First-principles data

r2SCAN+rVV10 predicts that rock salt VO has a spin magnetic moment of V of 2.03 μ_B.

r²SCAN predicts that Hf2Zr2C3 [C2/m] has a perceptual lightness L* of 70, a CIELAB a* (+ red, − green) of 0.00, a color parameter b* of 1 and a CIE 1976 a,b chroma of 1.

r²SCAN gives Rb2RhO4 [C2/m] an E above hull of 94 meV atom⁻¹, a cohesive energy of 3.69 eV/atom and a theoretical density of 4.01 g cm⁻³.

vdW-DF2 predicts that MgZnC3 [P2/c] (2 + 2 superlattice) has a calculated energy band gap of 0.84 eV.

PBE0 predicts that a vacancy–Al defect pair (V_La–Al_La) in hexagonal La2O3 (remark: the host may rearrange around Al_La–v_La(-1); Al_La–v_La can rearrange into a lower defect; the host may rearrange around v_La(-1)) has a binding energy E_b (energy cost of separating the pair) for Al_La⁰ + V_La⁻ -> (Al_La–V_La)⁻ of 0.44 eV.

r²SCAN gives a crystalline NiPd/HfSiO4 gate stack, with 7 O/nm² at the interface (remark: a learned potential made the glass; this method failed its lab check) an effective work function of 5.994 eV.

r2SCAN and PBEsol+U predicts that BiRuO4 [P21/c] has a band center of the strongest IR absorption of 446 cm⁻¹, an absolute infrared intensity of the most intense band of 1715 km/mol, a combined IR intensity of all vibrational modes of 15250 km/mol and a highest longitudinal-optic (LO) polar mode frequency of 711 cm⁻¹.

r²SCAN gives BaAlSi [P-6m2] a modulus of elasticity in shear of 40.7 GPa, a Young's modulus of 96.8 GPa, a Poisson's ratio (μ) of 0.19, a theoretical density of 3.82 g cm⁻³, a hydrostatic bulk modulus of 50.8 GPa and a universal elastic anisotropy (A_U) of 0.14.